Computed values

Task: estimate the r2SCAN meta-GGA result for Rh<sub>5</sub>Hf<sub>2</sub>P in #55.
Answer: resistivity–mean free path product along the worst axis 347 ×10⁻¹⁶ Ω m²

Q: What does GGA-PBEsol give for neutral antisite Bi on the Sn sublattice in BiSn<sub>2</sub>In<sub>9</sub> in #123 (supercell of 24 atoms)?
A: The mean density of states in a window of roughly ±0.4 eV centred on E<sub>F</sub> is 0.502 states/eV per atom.